DFT results

Compound	Symmetry	Functional	Formation energy from the elements [eV atom⁻¹]
ScLaNi4	F-43m	vdW-DF2	-0.4
K3Bi2PuTe6	C2/m	r2SCAN+rVV10	-1.0